formula  symmetry  functional  remark  result
TiTaSi  Fmmm, No. 69  a learned potential, harmonic, on a structure that the potential relaxed and DFT didn't  -  ω<sub>upper</sub>/ω<sub>lower</sub> of the lowest phonon gap (MLIP, 1 if none) 1.08; zero-point vibrational energy (ZPVE) from a machine-learning interatomic potential 45.2 meV/atom; vibrational contribution to the entropy at T = 298 K (ML potential) 76.5 J/(mol K)
YCoAl<sub>4</sub>  Cmcm, No. 63  r2SCAN meta-GGA  -  E<sub>hull</sub> 29 meV/atom; E<sub>coh</sub> 4.36 eV atom⁻¹; density of states at the Fermi level 0.33 per eV per atom; band value of the electronic specific heat coefficient 4.62 mJ/(mol K²); mass density 4.16 g cm⁻³
CoHfNbTa glass (atomic ratio Co:Hf:Nb:Ta = 66:16:11:7)  -  r2SCAN meta-GGA  a learned potential made the glass; some cells are partly ordered  phonon entropy at room temperature 4.01 k_B per atom; energy of zero-point motion 31.6 meV/atom
GdTa<sub>7</sub>O<sub>19</sub>  P-6c2, No. 188  r2SCAN meta-GGA  -  V(300 K) 12.47 Å^3/atom; theoretical density at a temperature of 300 K 8.52 g cm⁻³; static bulk modulus B<sub>0</sub> 203 GPa; incompressibility at 0 K 200 GPa; incompressibility at room temperature 198 GPa; constant-pressure heat capacity at room temperature 510 J/(mol K)